Computed values

We ran optB86b-vdW on LiHCl2 (Cm) and found that its total magnetization per formula unit is 0.00 Bohr magnetons.
We ran r²SCAN+rVV10 on CaTe2O5 (Fmm2) and found that its total magnetic moment is 0.00 μB per formula unit.
We ran r2SCAN on Ir2CoCuAl4 (C222) (remark: another spin order may be lower) and found that its net magnetic moment is 1.75 μB per formula unit.
When Fe7Ca2O11 (C2/m) is calculated with HSE06, the net moment per formula unit is 0.00 μB.
We ran r2SCAN on Z-phase NbCrN and found that its total spin moment per formula unit is 0.00 μB.
When Zn3NdAs3 (P6_3/mmc) is calculated with r2SCAN (remark: 4f moments left out), the total magnetic moment is 0.00 μB per formula unit.
When Ga3PtTi2 (P6_3/mmc) is calculated with r2SCAN, the magnetic moment per formula unit is 0.00 μB.
When Li2BeSiO4 (I-4) is calculated with r2SCAN, the magnetic moment is 0.00 μB per formula unit.
We ran r2SCAN on CoFeZr2 (P4/mmm) and found that its magnetic moment is 1.29 μB per formula unit.
We ran r2SCAN on Mn2ScB4 (Immm) and found that its total magnetization per formula unit is 0.00 Bohr magnetons.
We ran r2SCAN on Li2PtO3 (lithium platinate) (C2/m) and found that its total magnetic moment is 0.00 μB/formula unit.
When TiPd3Zn2 (P4/mmm) is calculated with optB86b-vdW, the total spin moment is 0.31 μB/formula unit.